Calculated properties

Task: estimate the r2SCAN result for Hf₄ZrC₄ (#8).
Answer: total magnetic moment 0.00 μB per formula unit